Calculated properties

| Compound | Symmetry | Case | Functional | Result |
|---|---|---|---|---|
| CsGaS₂-mC16 | - | - | r2SCAN+rVV10 | heat capacity at constant volume (50 K) 40.0 J/(mol K); heat capacity at constant volume (100 K) 62.8 J/(mol K); heat capacity at constant volume (200 K) 84.4 J/(mol K); heat capacity at constant volume (298 K) 92.0 J/(mol K); heat capacity at constant volume (600 K) 97.6 J/(mol K); heat capacity at constant volume (1000 K) 99.2 J/(mol K) |
| Ca1 Ni1 O7 P2 | P1̄ | - | r2SCAN+U | heat capacity at constant volume (50 K) 24 J/(mol K); heat capacity at constant volume (100 K) 73 J/(mol K); heat capacity at constant volume (200 K) 141 J/(mol K); heat capacity at constant volume (298 K) 180 J/(mol K); heat capacity at constant volume (600 K) 236 J/(mol K); heat capacity at constant volume (1000 K) 258 J/(mol K) |
| MAX-phase Ti₃AuC₂ | - | - | DFT (r2SCAN) | ΔE_hull 2 meV/atom; crystal binding energy relative to isolated atoms 6.30 eV/atom; N(EF) 0.56 per eV per atom; Sommerfeld parameter γ from the bare DOS at EF 7.98 mJ/(mol K²); D_calc 7.98 g/cc; spin-orbit-corrected formation energy per atom -0.861 eV/atom |
| Ag1 Ba1 In4 | Cmcm | element: In | r2SCAN, harmonic | first phonon band gap edge ratio from r2SCAN (upper/lower, 1 when there is no gap) 1; zero-point energy (r2SCAN) 15.5 meV/atom; vib. entropy (298 K, r2SCAN) 302.4 J/(mol K); In phonon band center from r2SCAN 80 cm⁻¹; In-sublattice mean force constant at the r2SCAN level 51 N/m |
| Ti6Mn5Ir | Immm | - | PBEsol+DMFT at 600 K with a fixed double counting | DMFT magnetic-ion character of the band-edge states (lesser of the two edge values, 0 if there is no gap or a broad band defines it) 0.00 %; electronic heat capacity coefficient by DMFT 35 mJ/(mol K²) |
| In1 Ir5 Mg2 Si2 | P4/mbm | - | DFT (r2SCAN) | ΔE_hull 46 meV/atom; crystal binding energy relative to isolated atoms 5.61 eV/atom; N(EF) 0.29 per eV per atom; Sommerfeld parameter γ from the bare DOS at EF 6.8 mJ/(mol K²); D_calc 12.68 g/cc; spin-orbit-corrected formation energy per atom -0.510 eV/atom |
| Hf4MnCu | P4/mmm | -0.5% uniaxial strain along [100] | PBEsol+DMFT | electronic specific heat coefficient Cel/T 31.740 mJ/(mol K²) |
| Mg2Au5Zn | Pbam | - | DFT (r2SCAN) | ΔE_hull 5 meV/atom; crystal binding energy relative to isolated atoms 3.16 eV/atom; N(EF) 0.26 per eV per atom; Sommerfeld parameter γ from the bare DOS at EF 4.88 mJ/(mol K²); D_calc 13.48 g/cc; spin-orbit-corrected formation energy per atom -0.422 eV/atom |